Calculated properties

PET-OMat-S+D3(BJ) (machine-learned potential) gives AlInSb2 [P3m1] a cell volume V of 128.0 Å³ and a number of formula units Z of 1.